{"formula": "BeGaMn₂", "sg": "Fm-3m, no. 225", "xc": "r2SCAN", "crystal density [g cm⁻³]": 6.20, "formation energy with respect to competing phases [meV atom⁻¹]": 108, "cohesive energy per atom [eV per atom]": 3.38, "density of states at the Fermi level [per eV per atom]": 0.37}
{"formula": "KCu3O2", "sg": "C2/c", "xc": "r2SCAN", "crystal density [g cm⁻³]": 3.60, "formation energy with respect to competing phases [meV atom⁻¹]": 52, "cohesive energy per atom [eV per atom]": 3.79}
{"formula": "Ni4CuZnSi2", "sg": "P4/mmm", "xc": "r2SCAN", "crystal density [g cm⁻³]": 7.98, "cohesive energy per atom [eV per atom]": 4.51, "density of states at the Fermi level [per eV per atom]": 0.443}
{"formula": "CdHgMg", "sg": "I4mm, no. 107", "xc": "r2SCAN", "crystal density [g cm⁻³]": 8.87, "formation energy with respect to competing phases [meV atom⁻¹]": 33, "cohesive energy per atom [eV per atom]": 1.20, "density of states at the Fermi level [per eV per atom]": 0.31}
{"formula": "ZrFe2Co4P4", "sg": "Amm2", "xc": "r2SCAN", "crystal density [g cm⁻³]": 7.47, "cohesive energy per atom [eV per atom]": 4.95, "density of states at the Fermi level [per eV per atom]": 0.50}
{"formula": "BaCrO₂", "sg": "Cmcm, no. 63", "xc": "r2SCAN+U+rVV10", "crystal density [g cm⁻³]": 5.51, "formation energy with respect to competing phases [meV atom⁻¹]": 81}
{"formula": "CoLaO₃", "sg": "P-1, no. 2", "measured": "CoLaO3 (perovskite, R-3c): density = 7.3 g/cm³ (from unit-cell volume)", "xc": "r2SCAN+U", "crystal density [g cm⁻³]": 7.12}
{"formula": "orthorhombic Ca₂Si", "sg": "Pnma, no. 62", "measured": "density = 2.12 g/cm³ (X-ray)", "xc": "r2SCAN", "crystal density [g cm⁻³]": 2.18, "formation energy with respect to competing phases [meV atom⁻¹]": -43, "cohesive energy per atom [eV per atom]": 3.49}
{"formula": "CuLuO₂", "sg": "P6₃/mmc, no. 194", "xc": "r2SCAN", "crystal density [g cm⁻³]": 7.76, "cohesive energy per atom [eV per atom]": 6.05}
{"formula": "H₂O₂Pb", "sg": "C2/c, no. 15", "measured": "H2O2Pb (phase not stated): density = 5.69 g/cm³", "xc": "r2SCAN+rVV10", "crystal density [g cm⁻³]": 6.68, "cohesive energy per atom [eV per atom]": 3.84}
{"formula": "ordered HgI₁.₅Br₀.₅", "sg": "Pmm2, no. 25", "xc": "r2SCAN+D3", "crystal density [g cm⁻³]": 6.15, "formation energy with respect to competing phases [meV atom⁻¹]": 12}
{"formula": "Mn3B10", "sg": "P2/m", "xc": "r2SCAN", "crystal density [g cm⁻³]": 4.75, "formation energy with respect to competing phases [meV atom⁻¹]": 27, "cohesive energy per atom [eV per atom]": 5.74, "density of states at the Fermi level [per eV per atom]": 0.09}
{"formula": "RhSi3SbAs2", "sg": "Cm", "xc": "r2SCAN+rVV10", "crystal density [g cm⁻³]": 5.59, "formation energy with respect to competing phases [meV atom⁻¹]": 51, "cohesive energy per atom [eV per atom]": 4.43}
{"formula": "Na2CO3", "sg": "Cc", "measured": "Na2CO3 (C2/m): density = 2.53 g/cm³ (specific gravity)", "xc": "PBEsol", "crystal density [g cm⁻³]": 2.56}
{"formula": "F₇FeTc", "sg": "Cm, no. 8", "xc": "r2SCAN+U", "crystal density [g cm⁻³]": 3.86}
{"formula": "F₆TiV", "sg": "P-31c, no. 163", "xc": "PBE", "crystal density [g cm⁻³]": 3.40, "formation energy with respect to competing phases [meV atom⁻¹]": 39, "cohesive energy per atom [eV per atom]": 5.32}
{"formula": "Bi₇Na₈PdSb₂", "sg": "P4/mmm, no. 123", "xc": "r2SCAN", "crystal density [g cm⁻³]": 6.80, "formation energy with respect to competing phases [meV atom⁻¹]": 42, "cohesive energy per atom [eV per atom]": 2.24, "density of states at the Fermi level [per eV per atom]": 0.37}
{"formula": "AlO₄Ta", "sg": "P2/c, no. 13", "measured": "AlO4Ta (alumotantite, Pbcn): density = 7.47 g/cm³", "xc": "PBEsol", "crystal density [g cm⁻³]": 7.49}
{"formula": "ILa₂Pt₂", "sg": "P6₃/mmc, no. 194", "xc": "r2SCAN+rVV10", "crystal density [g cm⁻³]": 9.04, "formation energy with respect to competing phases [meV atom⁻¹]": 122, "cohesive energy per atom [eV per atom]": 5.67, "density of states at the Fermi level [per eV per atom]": 1.19}
{"formula": "LiS₂Sb", "sg": "Pnma, no. 62", "xc": "r2SCAN", "crystal density [g cm⁻³]": 3.57, "formation energy with respect to competing phases [meV atom⁻¹]": -14, "cohesive energy per atom [eV per atom]": 3.30}
{"formula": "Cu₃KLi₂P₂", "sg": "R-3m, no. 166", "xc": "r2SCAN", "crystal density [g cm⁻³]": 3.62, "formation energy with respect to competing phases [meV atom⁻¹]": 36, "cohesive energy per atom [eV per atom]": 3.25}
{"formula": "F₅NNa₃V", "sg": "P-1, no. 2", "xc": "r2SCAN+U", "crystal density [g cm⁻³]": 2.84}
{"formula": "Li2NiTiO4", "sg": "Imma", "xc": "PBE", "crystal density [g cm⁻³]": 4.27, "formation energy with respect to competing phases [meV atom⁻¹]": 84, "cohesive energy per atom [eV per atom]": 5.32}
{"formula": "CuF₈V", "sg": "C2/m, no. 12", "xc": "r2SCAN+U", "crystal density [g cm⁻³]": 3.15, "formation energy with respect to competing phases [meV atom⁻¹]": 15}
{"formula": "Hf2BeZnB", "sg": "Amm2", "xc": "r2SCAN", "crystal density [g cm⁻³]": 10.61, "formation energy with respect to competing phases [meV atom⁻¹]": 8, "cohesive energy per atom [eV per atom]": 5.34, "density of states at the Fermi level [per eV per atom]": 0.32}
{"formula": "Co₃Li₂N₃Na₃", "sg": "P-62m, no. 189", "xc": "r2SCAN", "crystal density [g cm⁻³]": 3.19, "cohesive energy per atom [eV per atom]": 3.39}
{"formula": "CaTl2Bi", "sg": "Fm-3m", "xc": "PBEsol", "crystal density [g cm⁻³]": 9.36, "density of states at the Fermi level [per eV per atom]": 0.76}
{"formula": "BaZnO2", "sg": "P3121", "xc": "r2SCAN", "crystal density [g cm⁻³]": 5.80, "formation energy with respect to competing phases [meV atom⁻¹]": -11, "cohesive energy per atom [eV per atom]": 4.56}
{"formula": "As₄Co₄CsNa", "sg": "I4mm, no. 107", "xc": "r2SCAN", "crystal density [g cm⁻³]": 5.60, "formation energy with respect to competing phases [meV atom⁻¹]": 25, "cohesive energy per atom [eV per atom]": 3.53, "density of states at the Fermi level [per eV per atom]": 0.36}
{"formula": "GdPd₂Si", "sg": "Pnma, no. 62", "xc": "PBE", "crystal density [g cm⁻³]": 9.13, "formation energy with respect to competing phases [meV atom⁻¹]": -34, "cohesive energy per atom [eV per atom]": 4.87, "density of states at the Fermi level [per eV per atom]": 0.44}
{"formula": "SrGeV2O8", "sg": "C2/m", "xc": "r2SCAN", "crystal density [g cm⁻³]": 3.93, "formation energy with respect to competing phases [meV atom⁻¹]": 5, "cohesive energy per atom [eV per atom]": 5.72}
{"formula": "Cl₃HfN₃Ti₂", "sg": "Aea2, no. 41", "xc": "r2SCAN+rVV10", "crystal density [g cm⁻³]": 4.19, "formation energy with respect to competing phases [meV atom⁻¹]": 28, "cohesive energy per atom [eV per atom]": 5.83}